formula	space group	theory	unit cell volume [Å³]	number of atoms in the cell
rock-salt TiN	Fm-3m	vdW-DF-cx	75.48	8